Rb2Mn2(SO4)3 (space group #198) / r²SCAN+U shifted to the HSE06 gap / refractive index at long wavelengths 1.61 / electronic permittivity 2.60 / refractive index at 589 nm 1.63 / Abbe number 73 / onset of direct absorption at 1 per μm 6.57 eV / theoretical onset above band gap 0.33 eV; vs experiment: refractive index = 1.59 (langbeinite)
Cs2Rb2TeSe (space group #99) / r²SCAN+rVV10 shifted to the HSE06 gap / refractive index at long wavelengths 1.88 / electronic permittivity 3.53 / refractive index at 589 nm 1.99 / birefringence at long wavelengths 0.009 / birefringence at 589 nm 0.013 / onset of direct absorption at 1 per μm 3.07 eV
rubidium sodium zinc fluoride RbNaZn2F6 (space group #123) / r²SCAN shifted to the HSE06 gap / refractive index at long wavelengths 1.47 / electronic permittivity 2.15 / refractive index at 589 nm 1.47 / birefringence at long wavelengths 0.000 / birefringence at 589 nm 0.000 / Abbe number 93
EuMoO4F (space group #14) / r²SCAN shifted to the HSE06 gap / refractive index at long wavelengths 1.88 / electronic permittivity 3.55 / refractive index at 589 nm 1.92 / birefringence at long wavelengths 0.044 / birefringence at 589 nm 0.047 / Abbe number 33
manganese thorium bromide MnThBr6 (space group #162) / r²SCAN+U+rVV10 shifted to the HSE06 gap / refractive index at long wavelengths 1.91 / electronic permittivity 3.66 / refractive index at 589 nm 1.97 / birefringence at long wavelengths 0.097 / birefringence at 589 nm 0.107 / Abbe number 24
C16H10Br2F4N6O2 (space group #2) / r²SCAN+rVV10 shifted to the HSE06 gap / refractive index at long wavelengths 1.76 / electronic permittivity 3.11 / refractive index at 589 nm 1.80 / birefringence at long wavelengths 0.390 / birefringence at 589 nm 0.429 / Abbe number 26
calcium lanthanum aluminum oxide CaLaAlO4 (space group #107) / r²SCAN shifted to the HSE06 gap / refractive index at long wavelengths 1.93 / electronic permittivity 3.74 / refractive index at 589 nm 1.96 / birefringence at long wavelengths 0.030 / birefringence at 589 nm 0.031 / Abbe number 47
Cs6Br5Cl (space group #12) / r²SCAN+rVV10 shifted to the HSE06 gap / refractive index at long wavelengths 1.61 / electronic permittivity 2.60 / refractive index at 589 nm 1.64 / birefringence at long wavelengths 0.000 / birefringence at 589 nm 0.000 / Abbe number 39
thallium lead lanthanum selenide TlPb2LaSe4 (space group #10) / r²SCAN+rVV10 shifted to the HSE06 gap / refractive index at long wavelengths 3.30 / electronic permittivity 10.9 / refractive index at 589 nm 3.95 / birefringence at long wavelengths 0.055 / birefringence at 589 nm 0.081 / onset of direct absorption at 1 per μm 1.48 eV
SrSe4Br6 (space group P-1) / r²SCAN+rVV10 shifted to the HSE06 gap / refractive index at long wavelengths 2.58 / electronic permittivity 6.64 / refractive index at 589 nm 2.96 / birefringence at long wavelengths 0.328 / birefringence at 589 nm 0.452 / onset of direct absorption at 1 per μm 2.50 eV
C7H6N4Zn (space group C2/c) / r²SCAN+rVV10 shifted to the HSE06 gap / refractive index at long wavelengths 1.67 / electronic permittivity 2.78 / refractive index at 589 nm 1.70 / birefringence at long wavelengths 0.174 / birefringence at 589 nm 0.190 / Abbe number 32
KNaGeF6 (space group #62) / r²SCAN shifted to the HSE06 gap / refractive index at long wavelengths 1.37 / electronic permittivity 1.89 / refractive index at 589 nm 1.38 / birefringence at long wavelengths 0.005 / birefringence at 589 nm 0.005 / Abbe number 110
potassium strontium cerium chloride KSrCeCl6 (space group #163) / r²SCAN+U shifted to the HSE06 gap / refractive index at long wavelengths 1.54 / electronic permittivity 2.38 / refractive index at 589 nm 1.56 / birefringence at long wavelengths 0.023 / birefringence at 589 nm 0.024 / Abbe number 61
Al2P2Se6 (space group R3) / r²SCAN+rVV10 shifted to the HSE06 gap / refractive index at long wavelengths 3.11 / electronic permittivity 9.64 / refractive index at 589 nm 4.03 / birefringence at long wavelengths 0.676 / birefringence at 589 nm 1.579 / onset of direct absorption at 1 per μm 1.68 eV
barium manganese nitride Ba4MnN4 (space group #2) / r²SCAN shifted to the HSE06 gap / refractive index at long wavelengths 3.74 / electronic permittivity 14.0 / refractive index at 589 nm 2.46 / birefringence at long wavelengths 0.614 / birefringence at 589 nm 0.751 / onset of direct absorption at 1 per μm 0.67 eV
lanthanum bismuth selenide LaBiSe3 (space group #11) / r²SCAN+rVV10 shifted to the HSE06 gap / refractive index at long wavelengths 3.33 / electronic permittivity 11.1 / refractive index at 589 nm 4.19 / birefringence at long wavelengths 0.133 / birefringence at 589 nm 0.629 / onset of direct absorption at 1 per μm 1.60 eV
barium niobium fluoride BaNbF6 (space group #166) / r²SCAN shifted to the HSE06 gap / refractive index at long wavelengths 1.58 / electronic permittivity 2.51 / refractive index at 589 nm 1.62 / birefringence at long wavelengths 0.030 / birefringence at 589 nm 0.022 / onset of direct absorption at 1 per μm 2.33 eV
GeSi2As4 (space group #121) / r²SCAN shifted to the HSE06 gap / refractive index at long wavelengths 3.68 / electronic permittivity 13.6 / refractive index at 589 nm 4.93 / birefringence at long wavelengths 0.058 / birefringence at 589 nm 0.511 / onset of direct absorption at 1 per μm 1.68 eV
SnSb2Te4 (space group #166) / r²SCAN+rVV10 shifted to the HSE06 gap / refractive index at long wavelengths 6.46 / electronic permittivity 41.8 / refractive index at 589 nm 4.32 / birefringence at long wavelengths 0.466 / birefringence at 589 nm 0.275 / onset of direct absorption at 1 per μm 0.62 eV
SnGeO3 (space group #15) / r²SCAN shifted to the HSE06 gap / refractive index at long wavelengths 2.07 / electronic permittivity 4.28 / refractive index at 589 nm 2.15 / birefringence at long wavelengths 0.097 / birefringence at 589 nm 0.112 / onset of direct absorption at 1 per μm 3.34 eV
YTiSi2O7 (space group #5) / r²SCAN+U shifted to the HSE06 gap / refractive index at long wavelengths 1.77 / electronic permittivity 3.13 / refractive index at 589 nm 1.79 / birefringence at long wavelengths 0.054 / birefringence at 589 nm 0.057 / Abbe number 46
Li2Sn(BO3)2 (space group #147) / r²SCAN+rVV10 shifted to the HSE06 gap / refractive index at long wavelengths 1.67 / electronic permittivity 2.79 / refractive index at 589 nm 1.69 / birefringence at long wavelengths 0.066 / birefringence at 589 nm 0.070 / Abbe number 59
Bi2OS2 (space group #129) / r²SCAN shifted to the HSE06 gap + spin-orbit coupling / refractive index at long wavelengths 4.12 / electronic permittivity 17.0 / refractive index at 589 nm 4.25 / birefringence at long wavelengths 1.439 / birefringence at 589 nm 1.204 / onset of direct absorption at 1 per μm 0.69 eV
barium gold fluoride BaAuF6 (space group #2) / r²SCAN shifted to the HSE06 gap / refractive index at long wavelengths 1.80 / electronic permittivity 3.26 / refractive index at 589 nm 1.91 / birefringence at long wavelengths 0.183 / birefringence at 589 nm 0.340 / onset of direct absorption at 1 per μm 2.65 eV
rubidium potassium plutonium bromide Rb3K3PuBr8 (space group #166) / r²SCAN+rVV10 shifted to the HSE06 gap / refractive index at long wavelengths 1.67 / electronic permittivity 2.78 / refractive index at 589 nm 1.84 / birefringence at long wavelengths 0.001 / birefringence at 589 nm 0.013 / onset of direct absorption at 1 per μm 2.05 eV
calcium beryllium nitride CaBe2N2 (space group #140) / r²SCAN shifted to the HSE06 gap / refractive index at long wavelengths 2.11 / electronic permittivity 4.46 / refractive index at 589 nm 2.18 / birefringence at long wavelengths 0.065 / birefringence at 589 nm 0.079 / Abbe number 24
Rb6H2ICl3 (space group #12) / r²SCAN+rVV10 shifted to the HSE06 gap / refractive index at long wavelengths 1.59 / electronic permittivity 2.54 / refractive index at 589 nm 1.62 / birefringence at long wavelengths 0.005 / birefringence at 589 nm 0.006 / Abbe number 28
bismuth vanadium oxide Bi4V2O11 (space group #1) / r²SCAN shifted to the HSE06 gap / refractive index at long wavelengths 2.10 / electronic permittivity 4.40 / refractive index at 589 nm 2.17 / birefringence at long wavelengths 0.089 / birefringence at 589 nm 0.100 / Abbe number 21; vs experiment: Bi2VO5.5 (alloy): refractive index = 2.4 (film, at 532 nm)
Pb3Te2At2 (space group #12) / r²SCAN+rVV10 shifted to the HSE06 gap / refractive index at long wavelengths 3.51 / electronic permittivity 12.3 / refractive index at 589 nm 5.06 / birefringence at long wavelengths 0.376 / birefringence at 589 nm 1.521 / onset of direct absorption at 1 per μm 1.72 eV
barium chromium fluoride Ba2CrF6 (space group #64) / r²SCAN+U shifted to the HSE06 gap / refractive index at long wavelengths 1.58 / electronic permittivity 2.49 / refractive index at 589 nm 1.59 / birefringence at long wavelengths 0.020 / birefringence at 589 nm 0.030 / Abbe number 49
Ba3VBS7 (space group Pnma) / r²SCAN+rVV10 shifted to the HSE06 gap / refractive index at long wavelengths 2.35 / electronic permittivity 5.50 / refractive index at 589 nm 2.56 / birefringence at long wavelengths 0.117 / birefringence at 589 nm 0.161 / onset of direct absorption at 1 per μm 2.41 eV
(HBr)(HI) (space group #8) / r²SCAN+rVV10 shifted to the HSE06 gap / refractive index at long wavelengths 1.80 / electronic permittivity 3.23 / refractive index at 589 nm 1.84 / birefringence at long wavelengths 0.235 / birefringence at 589 nm 0.260 / Abbe number 28